HSE06 (on a learned potential's structures, which DFT didn't relax again where its forces were small, with any size correction from that potential's own relaxations, and in HSE06's lattice) predicts that FeIn2CrO6 [Ibca] has a copper interstitial migration energy along the most favorable pathway (HSE06) of 0.59 eV.